When Ba3Fe2PtO9 (P63mc, #186) is calculated with r²SCAN, the cell volume V is 394.2 Å³, the number of formula units Z is 2 and the volume per atom is 13.14 Å³.

We ran r²SCAN+U on HfTi2O6 (C2/m) and found that its unit cell volume (18 atoms) is 207.4 Å³.

We ran GGA-PBE on wurtzite GaN and found that its cell volume V is 46.99 Å³ and its number of atoms in the cell is 4.

We ran MACE-MPA-0 (machine-learned potential) on MnPtAgSn (F-43m, #216) and found that its volume of the unit cell (Z = 4) is 278.5 Å³.

We ran PET-OMat-S (machine-learned potential) on TiAgAl2 (I-4m2) and found that its unit-cell volume is 131.7 Å³ and its number of atoms in the cell is 8.

When CuGe2 (I4/mmm, #139) is calculated with GGA-PBEsol, the unit cell volume is 95.95 Å³ and the number of atoms in the cell is 6.

When delafossite CuInO2 (R-3m) is calculated with r²SCAN, the conventional cell volume (hexagonal axes) is 164.0 Å³ and the number of atoms in the cell is 12.

When Be3Zn2CdSe3Te3 (P31m) is calculated with MACE-MPA-0 (machine-learned potential), the cell volume is 291.2 Å³ and the number of formula units Z is 1.

We ran GGA-PBEsol on In4AlSb5 (Imm2) and found that its unit-cell volume is 670.3 Å³, its number of atoms in the cell is 20 and its volume per atom is 33.51 Å³.

We ran r²SCAN+rVV10 on Cs2BiSb (P212121) and found that its unit cell volume (Z = 4) is 763.7 Å³.

When AgAlSSe (I212121, #24) is calculated with r²SCAN, the cell volume is 365.1 Å³ and the number of formula units Z is 4.

We ran r²SCAN on CaMg5Cu2 (Immm, #71) and found that its unit cell volume (16 atoms) is 345.0 Å³.

We ran GGA-PBEsol on InAl2BN4 (P-42m, #111) and found that its volume of the unit cell (8 atoms) is 81.67 Å³.

When Cu2SiS3 (Imm2, #44) is calculated with GGA-PBEsol, the cell volume is 204.9 Å³, the number of atoms in the cell is 12 and the volume per atom is 17.08 Å³.

When Ag2Ga2SeSTe2 (P1, #1) is calculated with GGA-PBEsol, the unit cell volume is 207.7 Å³ and the number of atoms in the cell is 8.

When Mg3Au2Ge4 (C2/m) is calculated with HSE, the unit-cell volume (Z = 2) is 346.6 Å³.

When KSnH (Ama2, #40) is calculated with BEEF-vdW, the unit cell volume (Z = 4) is 354.1 Å³.

When Hf2CN (P-6m2, #187) is calculated with r²SCAN, the unit cell volume (Z = 2) is 96.73 Å³.

We ran PET-OMat-S (machine-learned potential) on CsLiPb2Cl6 (P4/mmm) and found that its volume of the unit cell is 368.3 Å³ and its number of formula units Z is 1.

When CdCl2 (R-3m) is calculated with MS2, the cell volume V (hexagonal axes, 9 atoms) is 240.6 Å³ and the volume per atom is 26.73 Å³.

We ran r²SCAN+rVV10 on ZrBr4 (P2/c, #13) and found that its unit-cell volume is 321.2 Å³ and its number of atoms in the cell is 10.

When ZrSnSe4 (Imm2, #44) is calculated with r²SCAN+rVV10, the cell volume is 318.8 Å³, the number of formula units Z is 2 and the volume per atom is 26.56 Å³.

When SrMgAg (Fmmm, #69) is calculated with GGA-PBEsol, the unit cell volume (Z = 8) is 660.4 Å³.

When LaSiAsPH (Pca21) is calculated with r²SCAN, the volume of the unit cell is 394.0 Å³ and the number of formula units Z is 4.